Simulation summary

According to PBEsol+DMFT, Hf3Zr6Ti3Fe2Se4 (P31m) has an electronic heat capacity coefficient γ of 40.43 mJ/(mol K²).
At the r²SCAN level, MoNiPt₂ intermetallic (I4/mmm, #139) shows an energy above hull of 35 meV/atom, a cohesive energy of 5.67 eV/atom, a states at Fermi level of 0.69 per eV per atom, an unenhanced Sommerfeld coefficient of 6.48 mJ/(mol K²), a density of 16.1 g/cm³ and a formation energy with spin-orbit coupling of -0.249 eV/atom.
According to r²SCAN, Ba₂RhCuGa₆ intermetallic (R3̄m, #166) has an energy above hull of 66 meV/atom, a cohesive energy of 3.52 eV/atom, a states at Fermi level of 0.41 per eV per atom, an unenhanced Sommerfeld coefficient of 9.8 mJ/(mol K²) and a density of 6.49 g/cm³.
At the r²SCAN+rVV10 level, Na₃SrEu₂Sb₂As (Amm2, #38) shows an energy above hull of 26 meV/atom, a cohesive energy of 3.10 eV/atom, a states at Fermi level of 0.015 per eV per atom, an unenhanced Sommerfeld coefficient of 0.36 mJ/(mol K²), a density of 4.94 g/cm³ and a formation energy with spin-orbit coupling of -1.007 eV/atom.
At the r²SCAN level, strontium rhodium indium germanide (SrRh₄In₂Ge₄) (I4̄2m, #121) shows an energy above hull of 3 meV/atom, a cohesive energy of 4.61 eV/atom, a states at Fermi level of 0.17 per eV per atom, an unenhanced Sommerfeld coefficient of 4.4 mJ/(mol K²) and a density of 8.09 g/cm³.
At the PET-OMAD, by thermodynamic integration level, Sc5Pd2Sb (I4/mcm) shows a melting point by a universal potential of 1146 K, a heat of fusion by a universal potential of 82.4 kJ/mol and a change of volume on melting by a universal potential of 1.1 %.
According to PBEsol+DMFT, TiWS₂Te₂ (P6̄m2, #187) has an electronic heat capacity coefficient γ of 6.522 mJ/(mol K²).
At the PBEsol+DMFT level, nickel antimonide (Ni₃Sb) (P6₃/mmc, #194) shows an electronic heat capacity coefficient γ of 11.900 mJ/(mol K²).
At the a learned potential, harmonic, on a structure that the potential relaxed and DFT didn't level, potassium copper arsenide (K₂CuAs) (Cmcm, #63) shows a ratio of the lowest phonon gap's upper edge to its lower (1 if there is no gap) by a learned potential of 1.26, a zero-point energy by a learned potential of 22.3 meV per atom and a vibrational entropy at 298 K by a learned potential of 167.2 J/(mol K).
At the r²SCAN level, Sc4Ag2GaAl (R-3m) shows an energy above hull of 5 meV/atom, a cohesive energy of 3.97 eV/atom, a states at Fermi level of 0.57 per eV per atom, an unenhanced Sommerfeld coefficient of 10.80 mJ/(mol K²) and a density of 5.19 g/cm³.
At the r²SCAN+rVV10 level, manganese chromium telluride (Mn₃Cr₂Te₈) (P3̄m1, #164) shows an energy above hull of 10 meV/atom, a cohesive energy of 3.36 eV/atom, a states at Fermi level of 0.39 per eV per atom, an unenhanced Sommerfeld coefficient of 12.0 mJ/(mol K²), a density of 6.31 g/cm³ and a formation energy with spin-orbit coupling of -0.445 eV/atom.
At the r²SCAN level, iron nickel boride (Fe₃Ni₃B₂) (P2₁, #4) shows an energy above hull of 66 meV/atom, a cohesive energy of 5.21 eV/atom, a states at Fermi level of 0.56 per eV per atom, an unenhanced Sommerfeld coefficient of 10.56 mJ/(mol K²) and a density of 7.88 g/cm³.